Calculated properties

At the DFT (r2SCAN) level, tetragonal CeUCu2As2O2 in P4mm, #99 shows a volume per atom of 16.1 Å³/atom. According to r²SCAN with HSE06 band edges, the point defect Li_Hg in tetragonal Mg2HgZnS4 in I-42m, #121 (in the growth environment that most promotes this defect) (remark: further charges may be stable) has a defect formation energy at the valence band maximum (q = +1) of 1.15 eV, a defect formation energy at the valence band maximum (q = 0) of 1.12 eV and a defect formation energy at the valence band maximum (q = -1) of 1.75 eV. According to r²SCAN+rVV10, P-3m1 Hf2N2S(01-11) on R-3 MgPdF6(01-12) has a work of separation of 1.65 J/m^2, a shortest film–substrate distance of 1.98 Å and an interface dipole potential of -2.12 eV. At the r²SCAN+U+rVV10 level, monoclinic TlAgCo2Cl6 in C2/c, #15 shows an average Tl Bader charge of 0.77 e, an average Ag Bader charge of 0.64 e, an average Co Bader charge of 1.23 e and an average Cl Bader charge of -0.64 e. Measurements on BaFeSi4O10 (P4/ncc) find a density of 3.402 g/cm³ (gillespite). According to r²SCAN+U, BaFeSi4O10 in P4/ncc has a theoretical density of 3.35 g/cm^3 and a formation energy with respect to competing phases of -1 meV per atom. According to DFT (r2SCAN), tetragonal FePdAu2 in P4/mmm, #123 has a color coordinate L* of 81, a CIELAB a* (+ red, − green) of 2, a CIELAB b* of -1 and a C* (CIELAB color) of 3. According to DFT (r2SCAN), hexagonal Na3Ba3Sb2Bi in P-62m, #189 has a formation energy of -1.03 eV/atom. At the r²SCAN+rVV10 level, C13H12N4O2S2 in P-1 shows a formation energy of -0.04 eV/atom. At the DFT-PBEsol level, cubic MgRhSb in F-43m, #216 shows a net magnetic moment μ of 0.00 μB per atom. According to Boltzmann equation in r²SCAN+rVV10, BiScTe3 in R3m (remark: relaxed again to a volume 8% larger than its try's) has a ratio of coherence conductivity κ_c to total lattice thermal conductivity κ_L at 300 K (BTE with the r2SCAN functional) of 2.13 %, a max-to-min anisotropy ratio of the phonon thermal conductivity at 300 K from r²SCAN BTE calculations of 3.11, a lowest directional κ_L at 300 K (r2SCAN+vdW) of 0.97 W/(m K), a r2SCAN+vdW average phonon linewidth-to-frequency ratio at 300 K of 1.8 % and an average lattice thermal conductivity at 300 K from the Boltzmann transport equation with r2SCAN of 2.34 W/(m K). According to DFT (r2SCAN), trigonal MgIrF6 in P312, #149 (remark: without LO-TO splitting) has a highest Γ-point phonon frequency of 636 1/cm. At the r²SCAN+rVV10 level, orthorhombic AgInSbSe4 in Imma, #74 shows a formation energy of -0.35 eV/atom. According to DFT (r2SCAN), monoclinic Cu2Zn5Ga12 in C2/m, #12 has a product of resistivity and electron mean free path along the least favourable axis of 17.2 ×10⁻¹⁶ Ω m². According to r²SCAN+D3(BJ), rhombohedral ZrSHCl in R3m, #160 has a hole effective mass (harmonic mean over directions) of 0.876 m₀. According to r²SCAN+U+rVV10, Fr3Mn2Cl7 in I4/mmm has a net magnetic moment μ of 0.00 μB per atom. At the DFT (r2SCAN) level, orthorhombic LiMgN (lithium magnesium nitride) in Pnma, #62 (T = 300 K) shows a single-grain lattice thermal conductivity κ_l (a axis, 100 nm grain) of 6.8 W/(m K), a lattice thermal conductivity κ_L of an individual 100 nm crystallite along the b axis of 7.5 W/(m K) and an intragrain lattice thermal conductivity along c for a grain size of 100 nm of 8.0 W/(m K).